Computed values

Cd2Zn2S3Se in #160 by DFT (PBEsol) => unit-cell volume (hexagonal axes) 546.3 Å³, number of formula units Z 3
Sn3S2Se4 in #164 by PET-OMat-S+D3(BJ) (machine-learned potential) => volume of the conventional unit cell 221.7 Å³, number of formula units Z 1, volume per atom 24.63 Å³
LaScTa2O8 in #82 by DFT (PBEsol) => unit cell volume (Z = 2) 293.5 Å³, volume per atom 12.23 Å³
YZn2Ga2 in #139 by DFT (PBEsol) => volume of the unit cell (Z = 2) 176.4 Å³
Pd4Ge3Si in #6 by DFT (r2SCAN) => unit cell volume 126.4 Å³, number of formula units Z 1
SrTmCuSe3 in #63 by DFT (r2SCAN) => unit cell volume 574.6 Å³, number of formula units Z 4, volume per atom 23.94 Å³
Ti2SiGe in #47 by PET-MAD-S 1.6 (machine-learned potential) => conventional cell volume 60.66 Å³, number of formula units Z 1
Co2Pd in Immm by DFT (PBEsol) => conventional cell volume 71.62 Å³, number of formula units Z 2
cubic Laves phase yttrium dialuminide by DFT (PBE) => cell volume (Z = 8) 488.6 Å³, volume per atom 20.36 Å³
Cu7Sb in #225 by SevenNet-0 (machine-learned potential) => conventional cell volume 424.8 Å³, number of atoms in the cell 32
Ca4Mn2RuO9 in #1 by r²SCAN+U => unit cell volume (Z = 1) 195.4 Å³
KLuGe2O6 in C2/c by DFT (r2SCAN) => unit cell volume 559.2 Å³, number of formula units Z 4
CaGa2F6 in #148 by DFT (r2SCAN) => unit cell volume (hexagonal axes, Z = 3) 567.0 Å³, volume per atom 21.00 Å³
V3Au in #65 by DFT (r2SCAN) => cell volume 114.5 Å³, number of formula units Z 2
Sr2TeH2 in #12 by PET-OMat-S (machine-learned potential) => unit cell volume (Z = 2) 228.0 Å³, volume per atom 22.80 Å³
HfTiCu4In2 in #123 by SCAN => cell volume V 121.0 Å³, number of formula units Z 1
La3IrSn in #62 by DFT (r2SCAN) => conventional cell volume (20 atoms) 620.2 Å³
GaAl5As6 in #25 by DFT (PBEsol) => unit cell volume (Z = 1) 274.7 Å³
ScZr2Sn in P4/mmm by DFT (PBE) => unit-cell volume (Z = 1) 89.36 Å³
PrYCl6 in #174 by DFT (r2SCAN) => conventional cell volume (8 atoms) 201.0 Å³
GeTiO4 in #31 by PET-OMat-S+D3(BJ) (machine-learned potential) => unit cell volume 120.7 Å³, number of atoms in the cell 12, volume per atom 10.05 Å³
C13H13BrN2O3 in #2 by r²SCAN+rVV10 => cell volume V 621.4 Å³, number of formula units Z 2, volume per atom 9.710 Å³
MnFeCo2Pd6 in #11 by DFT (r2SCAN) => unit cell volume 281.4 Å³, number of atoms in the cell 20
KNaZnS2 in #15 by r²SCAN+rVV10 => volume of the conventional unit cell 480.6 Å³, number of formula units Z 4
OsGe2 (osmium digermanide) in #12 by PBE0 => unit-cell volume (12 atoms) 185.8 Å³
TaTi3Mo4 in Pmmm by PET-OMat-S (machine-learned potential) => unit-cell volume 128.6 Å³, number of formula units Z 1
NaScZn4N4 in P2/m by DFT (PBEsol) => unit cell volume (Z = 1) 112.3 Å³, volume per atom 11.23 Å³
Li2Sr2PAs in #187 by DFT (r2SCAN) => conventional cell volume 137.9 Å³, number of atoms in the cell 6
CaMg2SbN in #123 by DFT (r2SCAN) => conventional cell volume (Z = 1) 93.10 Å³
beta-silicon nitride by SevenNet-l3i5 (machine-learned potential) => volume of the unit cell 148.6 Å³, number of formula units Z 2
Bi2O2Te (bismuth oxytelluride) in #139 by DFT (PBEsol) => unit cell volume 198.8 Å³, number of atoms in the cell 10
Sr2CaRuO6 in #87 by DFT (r2SCAN) => volume of the unit cell 270.9 Å³, number of formula units Z 2, volume per atom 13.54 Å³